First-principles data

Crystal; Space group; Functional; Result
ZrRuSi; P-62m; DFT-r2SCAN; unit cell volume (9 atoms) 142.8 Å³
Co2Pt2Ni7; C2/m; DFT-PBEsol; "cell volume 249.6 Å³; number of atoms in the cell 22; volume per atom 11.34 Å³"
CuNi3O4; Cmmm; DFT-r2SCAN; "cell volume 146.6 Å³; number of atoms in the cell 16"
TiSiO4; F-43m; SevenNet-l3i5 (machine-learned potential); "conventional cell volume (Z = 4) 503.8 Å³; volume per atom 20.99 Å³"
LiGa3; Pm-3m; PBEsol+D3(BJ); "unit cell volume 61.43 Å³; number of atoms in the cell 4"
InHf2Ti; P4/mmm; mBEEF; "unit cell volume 81.00 Å³; number of formula units Z 1"
TaMo3Au2; P21/m; DFT-r2SCAN; "cell volume 198.8 Å³; number of formula units Z 2"
cubic Laves phase HfMo2; -; DFT-PBE; unit-cell volume (Z = 8) 433.7 Å³